Calculated properties

At the DFT (LDA) level, Pr₂CuO₄ (praseodymium cuprate) (space group I4/mmm, tetragonal) (remark: other calculations of this phase find no net moment) shows a magnetic moment of 3.48 μB/formula unit.
At the DFT-HSE06 level, KMnCrSe₂ (space group I-4m2, tetragonal) shows a magnetic moment of 0.00 μB/formula unit.
According to r2SCAN0, RbCaF3 (space group Pm-3m) has a magnetic moment of 0.00 μB/formula unit.
At the TASK level, MnCoF6 (space group R-3) (remark: not the ground state) shows a magnetic moment of 6.25 μB/formula unit.
At the r2SCAN+U+rVV10 level, CrBrCl₂ (space group C2/m, monoclinic) shows a magnetic moment of 3.0 μB/formula unit.
According to AM05, MnFe₂Pt₉ (space group P4/mmm, tetragonal) has a magnetic moment of 12.93 μB/formula unit.
At the DFT-PBE level, CrFe3 (space group C2/m) shows a magnetic moment of 0.00 μB/formula unit.
According to DFT-r2SCAN, BaPtO₃ (barium platinate) (space group P6₃mc, hexagonal) has a magnetic moment of 0.00 μB/formula unit.
At the vdW-DF2 level, TaTiVWS8 (space group P2/m) (remark: another spin order may be lower) shows a magnetic moment of 1.52 μB/formula unit.
At the rVV10 level, Ni₃SeO₅ (space group R3, rhombohedral) (remark: another spin order may be lower) shows a magnetic moment of 1.87 μB/formula unit.
At the DFT-r2SCAN level, RbZrSbO₅ (space group Pnma, orthorhombic) shows a magnetic moment of 0.00 μB/formula unit.
At the r2SCAN+rVV10 level, BiMg₂Se₃F (space group Pc, monoclinic) shows a magnetic moment of 0.00 μB/formula unit.